compound	space group	method	rms displacement at 298 K (Y, a) [Å]	rms displacement at 298 K (Y, b) [Å]	rms displacement at 298 K (Y, c) [Å]	rms displacement at 298 K (N, a) [Å]	rms displacement at 298 K (N, b) [Å]	rms displacement at 298 K (N, c) [Å]
Y4N2SeS2	#12	r2SCAN	0.076	0.071	0.074	0.087	0.077	0.081